First-principles data

r2SCAN+rVV10 predicts that C11H20N2O3 (P1) has a C24 of 0.6 GPa, a C25 of 0.4 GPa, a C26 of 1.1 GPa, a C34 of 2.2 GPa, a C35 of -0.2 GPa and a C36 of 0.7 GPa.